- CdS (cadmium sulfide) in P6₃mc: r²SCAN NLO coefficient d_powder 8.61 pm/V, max. d_SHG (all polarizations parallel) 15.4 pm/V, Miller's rule coefficient Δ 0.097 pm/V
- Mg₄TeSe₂S in P4̄m2: r²SCAN NLO coefficient d_powder 3.29 pm/V, max. d_SHG (all polarizations parallel) 4.50 pm/V, Miller's rule coefficient Δ 0.085 pm/V